With r2SCAN meta-GGA, we obtain for Mg4TeSe3 (Pm-3m) (+2% biaxial strain in the (111) plane, other dimensions held) a lowest q = 0 optical phonon frequency ν_opt (minus sign if imaginary) of 57.90 cm⁻¹.
Calculations on orthorhombic AlNbTa (Imma) (lattice parameters set to NbWAl values) with DFT (PBEsol) yield a lowest q = 0 optical phonon frequency ν_opt (minus sign if imaginary) of 40.26 cm⁻¹.
Calculations on wurtzite BP (P63mc) with HSE06 hybrid DFT yield a lowest q = 0 optical phonon frequency ν_opt (minus sign if imaginary) of 222.9 cm⁻¹.
Calculations on In4PSb3 (R3m) with DFT (PBEsol) yield a lowest q = 0 optical phonon frequency ν_opt (minus sign if imaginary) of 28.00 cm⁻¹.
With optB86b-vdW, we obtain for ZnO (F-43m) (-2.4% uniaxial strain along [110]) a lowest q = 0 optical phonon frequency ν_opt (minus sign if imaginary) of 374.9 cm⁻¹.
With DFT (PBEsol), we obtain for triclinic AgGeHgNaSSe3 (P1) ((010)-plane biaxial strain: +2%, cell clamped out of plane) a lowest q = 0 optical phonon frequency ν_opt (minus sign if imaginary) of 26.65 cm⁻¹.
Calculations on monoclinic AuCsO2 (C2/m) with SevenNet-0+D3(BJ) (machine-learned potential) yield a lowest q = 0 optical phonon frequency ν_opt (minus sign if imaginary) of 39.44 cm⁻¹.
Calculations on C6H5ClN2 (P-1) (at 6 GPa) with r2SCAN+D3(BJ) yield a lowest q = 0 optical phonon frequency ν_opt (minus sign if imaginary) of 74.02 cm⁻¹.
With DFT (PBEsol), we obtain for B3N2P (Imm2) (+1.2% biaxial strain in the (100) plane) a lowest q = 0 optical phonon frequency ν_opt (minus sign if imaginary) of 360.6 cm⁻¹.
Calculations on triclinic AuF5Sr (P-1) (lattice parameters set to CaAuF5 values) with r2SCAN meta-GGA yield a lowest q = 0 optical phonon frequency ν_opt (minus sign if imaginary) of -173.0 cm⁻¹, a mean high-frequency relative permittivity of 2.313 and a polarization-averaged long-wavelength refractive index of 1.521.
With PET-OMAD-S (machine-learned potential), we obtain for tetragonal Br3PbTl (I4/mcm) a lowest q = 0 optical phonon frequency ν_opt (minus sign if imaginary) of -40.19 cm⁻¹.
With PET-MAD-S 1.6 (machine-learned potential), we obtain for InGa2AlSb4 (I-4) (+1% uniaxial strain along [110]) a lowest q = 0 optical phonon frequency ν_opt (minus sign if imaginary) of 52.54 cm⁻¹.
Calculations on 2H-tungsten diselenide (P6_3/mmc) ([11-20], [0001] shear strain component = +1.5%) with rVV10 yield a lowest q = 0 optical phonon frequency ν_opt (minus sign if imaginary) of 20.47 cm⁻¹.
With r2SCAN meta-GGA, we obtain for tetragonal Co2NiW (P4/mmm) (lattice parameters set to TiCo2Ni values) a lowest q = 0 optical phonon frequency ν_opt (minus sign if imaginary) of 129.0 cm⁻¹.
With PET-OMAD-S (machine-learned potential), we obtain for rhombohedral C5Si3Ti2 (R3m) a lowest q = 0 optical phonon frequency ν_opt (minus sign if imaginary) of 83.95 cm⁻¹, a mean κ_lat (T = 300 K) of 74.64 W/mK, a κ_L perpendicular to c at 300 K of 101.0 W/mK, a c-axis lattice thermal conductivity at 300 K of 21.88 W/mK and a direction-averaged lattice contribution to the thermal conductivity at 300 K with every element isotopically pure of 82.38 W/mK.
With r2SCAN+D3(BJ), we obtain for SrAl2S4 (I422) (+0.8% biaxial strain in the (110) plane) a lowest q = 0 optical phonon frequency ν_opt (minus sign if imaginary) of 64.13 cm⁻¹, a mean high-frequency relative permittivity of 4.279 and a polarization-averaged long-wavelength refractive index of 2.068.
With AM05, we obtain for cubic RuTiV2 (F-43m) a lowest q = 0 optical phonon frequency ν_opt (minus sign if imaginary) of 224.6 cm⁻¹.
With HSE06 hybrid DFT, we obtain for tetragonal LaPb2PdSi (I4mm) (lattice parameters set to LaPdGe2Si values) a lowest q = 0 optical phonon frequency ν_opt (minus sign if imaginary) of 91.63 cm⁻¹.
With DFT (PBEsol), we obtain for trigonal AlCu2GaO4 (P-3m1) (pressure: 4 GPa) a lowest q = 0 optical phonon frequency ν_opt (minus sign if imaginary) of 58.13 cm⁻¹, a mean κ_lat (T = 300 K) of 41.68 W/mK, a κ_L perpendicular to c at 300 K of 36.20 W/mK, a c-axis lattice thermal conductivity at 300 K of 52.65 W/mK and a direction-averaged lattice contribution to the thermal conductivity at 300 K with every element isotopically pure of 42.38 W/mK.
Calculations on tetragonal AuMgTa2 (P4/mmm) with HSE06 hybrid DFT yield a lowest q = 0 optical phonon frequency ν_opt (minus sign if imaginary) of 91.15 cm⁻¹.
Calculations on Zr2AgAl (I4/mmm) with AM05 yield a lowest q = 0 optical phonon frequency ν_opt (minus sign if imaginary) of 122.1 cm⁻¹.
Calculations on rhombohedral MoPd4 (R-3m) ((0001)-plane biaxial strain: +1.5%, cell clamped out of plane) with SevenNet-0 (machine-learned potential) yield a lowest q = 0 optical phonon frequency ν_opt (minus sign if imaginary) of 49.10 cm⁻¹.
With DFT (PBEsol), we obtain for hexagonal C2GaHf4P (P-6m2) a lowest q = 0 optical phonon frequency ν_opt (minus sign if imaginary) of 69.59 cm⁻¹.
Calculations on tetragonal Ge6PbSi (I-4) with DFT (PBEsol) yield a lowest q = 0 optical phonon frequency ν_opt (minus sign if imaginary) of 54.69 cm⁻¹.
With HSE06 hybrid DFT, we obtain for tetragonal Pt3W (I4/mmm) (pressure: 5 GPa) a lowest q = 0 optical phonon frequency ν_opt (minus sign if imaginary) of 109.7 cm⁻¹.
Calculations on monoclinic Ba2O9V3 (P2_1) with DFT (PBEsol) yield a lowest q = 0 optical phonon frequency ν_opt (minus sign if imaginary) of 49.86 cm⁻¹.
With r2SCAN meta-GGA, we obtain for PbCd2SeTe2 (Cm) (-0.75% uniaxial strain along [010]) a lowest q = 0 optical phonon frequency ν_opt (minus sign if imaginary) of 22.33 cm⁻¹, a mean high-frequency relative permittivity of 7.471 and a polarization-averaged long-wavelength refractive index of 2.733.
With HSE06 hybrid DFT, we obtain for rhombohedral AgBr6Ca2Li (R3) a lowest q = 0 optical phonon frequency ν_opt (minus sign if imaginary) of 38.35 cm⁻¹.
With DFT (PBEsol), we obtain for orthorhombic N3ScW (Pmc2_1) a lowest q = 0 optical phonon frequency ν_opt (minus sign if imaginary) of 87.81 cm⁻¹, a mean high-frequency relative permittivity of 10.54 and a polarization-averaged long-wavelength refractive index of 3.247.
Calculations on Co2NiIn2 (R3m) (on the lattice of Co2NiAl2) with PET-OMat-S (machine-learned potential) yield a lowest q = 0 optical phonon frequency ν_opt (minus sign if imaginary) of 186.5 cm⁻¹.
Calculations on tetragonal CaGeLa2N (P4/mmm) (lattice parameters set to CaLa2SnN values) with DFT (PBEsol) yield a lowest q = 0 optical phonon frequency ν_opt (minus sign if imaginary) of 65.72 cm⁻¹.
Calculations on orthorhombic CaLaNi2Si4 (Amm2) (+2% biaxial strain parallel to (100)) with r2SCAN meta-GGA yield a lowest q = 0 optical phonon frequency ν_opt (minus sign if imaginary) of 101.1 cm⁻¹.